DFT results

Formula; Symmetry; System; Theory; Remark; Result
Mg3Nb2O8; Cmce; Co on Mg's site, site 8e at 0.25 0.13 0.25; r2SCAN with HSE06 band edges; -; "(+2/+1) defect level above the top of the valence band 0.71 eV; (+2/+1) defect level below the bottom of the conduction band 5.40 eV; (+1/0) defect level above the top of the valence band 2.24 eV; (+1/0) defect level below the bottom of the conduction band 3.87 eV; (0/-1) defect level above the top of the valence band 4.71 eV; (0/-1) defect level below the bottom of the conduction band 1.40 eV"
orthorhombic Na₂LuMoO₈P; Ibca; Mo-on-Lu antisite; r2SCAN with HSE06 band edges; -; "(+3/+2) defect level above the top of the valence band 1.57 eV; (+3/+2) defect level below the bottom of the conduction band 4.15 eV; (+2/+1) defect level above the top of the valence band 2.40 eV; (+2/+1) defect level below the bottom of the conduction band 3.32 eV; (+1/0) defect level above the top of the valence band 3.70 eV; (+1/0) defect level below the bottom of the conduction band 2.01 eV"
Al4SiC4; P63mc; C vacancy, site 2b at 1/3 2/3 0.98; DFT-HSE06; further charges may be stable; "(+2/+1) defect level above the top of the valence band 1.44 eV; (+2/+1) defect level below the bottom of the conduction band 0.50 eV; (+1/0) defect level above the top of the valence band 1.58 eV; (+1/0) defect level below the bottom of the conduction band 0.35 eV"
tetragonal ZrMgN₂; I4₁/amd; Zr-on-Mg antisite; DFT-HSE06; further charges may be stable; "(+2/+1) defect level above the top of the valence band 1.60 eV; (+2/+1) defect level below the bottom of the conduction band 0.00 eV; (+1/0) defect level above the top of the valence band 1.60 eV; (+1/0) defect level below the bottom of the conduction band 0.00 eV"
orthorhombic ordered GeTe₀.₈S₀.₂; Imm2; vacant Te site, 4d site at (0, 0.1, 0.13); r2SCAN+rVV10 with HSE06 band edges; further charges may be stable; "(0/-1) defect level above the top of the valence band 0.00 eV; (0/-1) defect level below the bottom of the conduction band 0.55 eV; (-1/-2) defect level above the top of the valence band 0.00 eV; (-1/-2) defect level below the bottom of the conduction band 0.55 eV"
Ge; -; pair made of S at a substitutional site and B at a substitutional site; DFT-r2SCAN; -; (+1/0) defect level above the top of the valence band 0.24 eV
BaB2Se4; Cccm; B vacancy; DFT-HSE06; -; "(+2/+1) defect level above the top of the valence band 0.20 eV; (+2/+1) defect level below the bottom of the conduction band 2.34 eV; (+1/0) defect level above the top of the valence band 0.95 eV; (+1/0) defect level below the bottom of the conduction band 1.59 eV; (0/-1) defect level above the top of the valence band 1.07 eV; (0/-1) defect level below the bottom of the conduction band 1.47 eV"
orthorhombic ordered InAs₀.₇₅P₀.₂₅; Pmm2; O on the P site; DFT-HSE06; -; "(+1/0) defect level above the top of the valence band 0.64 eV; (+1/0) defect level below the bottom of the conduction band 0.00 eV"
normal spinel TiMg₂O₄; Fd-3m; Ti self-interstitial; r2SCAN with HSE06 band edges; -; "(+4/+3) defect level above the top of the valence band 2.75 eV; (+4/+3) defect level below the bottom of the conduction band 3.55 eV; (+3/+2) defect level above the top of the valence band 3.06 eV; (+3/+2) defect level below the bottom of the conduction band 3.24 eV; (+2/+1) defect level above the top of the valence band 4.46 eV; (+2/+1) defect level below the bottom of the conduction band 1.84 eV"
a-GaO (atomic ratio Ga:O = 40:60); -; Gd on the Ga site, arithmetic mean over sites; DFT-r2SCAN; "the same calculation in HSE06 failed its lab check; a learned potential made the glass"; (+1/0) defect level above the top of the valence band -0.01 eV
monoclinic Ga₂Y₄O₉; P2₁/c; Ga self-interstitial; r2SCAN with HSE06 band edges; further charges may be stable; "(+3/+1) defect level above the top of the valence band 3.02 eV; (+3/+1) defect level below the bottom of the conduction band 2.32 eV"
tetragonal AlCuTe₂; I-42d; Si on the Al site; DFT-HSE06; -; "(+1/0) defect level above the top of the valence band 1.24 eV; (+1/0) defect level below the bottom of the conduction band 1.02 eV; (0/-1) defect level above the top of the valence band 1.30 eV; (0/-1) defect level below the bottom of the conduction band 0.97 eV"
TmMoO4F; C2/m; F vacancy; DD-RSH-CAM; "further charges may be stable; 4f levels left out"; "(+1/0) defect level above the top of the valence band 5.45 eV; (+1/0) defect level below the bottom of the conduction band 1.87 eV"
beta-HgS; F-43m; Li on Hg's site; r2SCAN+rVV10 with HSE06 band edges; -; "(0/-1) defect level above the top of the valence band 0.04 eV; (0/-1) defect level below the bottom of the conduction band 0.35 eV"
ceria (CeO₂); Fm-3m; F on the O site; DFT-HSE06; further charges may be stable; "(+1/0) defect level above the top of the valence band 2.97 eV; (+1/0) defect level below the bottom of the conduction band 0.54 eV"
a-Si₃N₄; -; S on the Si site, arithmetic mean over sites; DFT-HSE06; "this method failed its lab check in oxides; a learned potential made the glass"; "(+2/0) defect level above the top of the valence band 0.77 eV; (+2/0) defect level below the bottom of the conduction band 3.44 eV"